First-principles data

1. Ca₂SeS (R3̄m): r²SCAN hole polaron coupling constant α 1.8, Fröhlich α for electrons 1.5